Simulation summary

At the r2SCAN level, Ca2Ag3Al4Sn [P-4m2] shows an avg. Bader vol. (Ca) of 15.0 Å³, an avg. Bader vol. (Ag) of 30.5 Å³, an avg. Bader vol. (Al) of 15.1 Å³ and an avg. Bader vol. (Sn) of 31.6 Å³. At the r2SCAN level, Sc6PdAg5 [#65] shows a ħω_p of 4.52 eV, a √⟨v_F²⟩ of 4.80 ×10⁵ m/s, a ρλ of 12.3 ×10⁻¹⁶ Ω m², a min. plasma freq. of 4.19 eV, a largest intraband plasma frequency of 4.98 eV and a resistivity–mean free path product along the best axis of 10.6 ×10⁻¹⁶ Ω m². At the r²SCAN with spin–orbit coupling level, positive charge carriers (holes) in RbSb4F13 [#87] (remark: The holes are so heavy that they may hop rather than move in bands, which the calculation assumes) shows a S (600 K, doping 1e+18 cm⁻³) of 813 μV K⁻¹, a S (600 K, doping 1e+19 cm⁻³) of 615 μV K⁻¹, a S (600 K, doping 1e+20 cm⁻³) of 417 μV K⁻¹ and a S (600 K, doping 1e+21 cm⁻³) of 220 μV K⁻¹. According to r²SCAN+U, GaCr(BO3)2 [#148] has an average self-force constant of Ga of 257 N/m, an average self-force constant of Cr of 368 N/m, an average self-force constant of B of 623 N/m and an average self-force constant of O of 369 N/m. According to r²SCAN+rVV10, PrSiS3 [#14] (remark: 4f moments left out) has a net magnetization of 0.00 Bohr magnetons per atom. According to r²SCAN+rVV10, CH2HgN5 [#14] has a conduction-band effective mass of 0.87 m_0. According to r²SCAN+rVV10, InNbTe2 [P-6m2] has a NN Nb–Te separation of 2.78 Å and a NN In–Te separation of 3.18 Å. At the r2SCAN level, half-Heusler TiPdSb shows a real part of the dielectric function at 633 nm of 17 and an optical dielectric constant (imaginary part, 633 nm) of 14. According to r²SCAN+rVV10, Rb2SeS2 [Cmc21] has a volume of 30.2 Å³ per atom. At the r²SCAN+rVV10 level, Ba6Sb2PSe [#14] shows a density of states at the Fermi energy including spin-orbit interaction of 0.33 per eV per atom. At the r²SCAN+U level, Cs3Na2PuCl9 [P-3m1] shows a VBM offset between the two spin channels of 0.00 eV and an energy of the other spin channel's band edge above the conduction band minimum of 1.10 eV. At the r²SCAN+rVV10 with HSE06 band edges level, RuAl(110) deposited on Hf-terminated orthorhombic perovskite-type SrHfO3(101) shows a Schottky barrier Φ_n of 2.67 eV.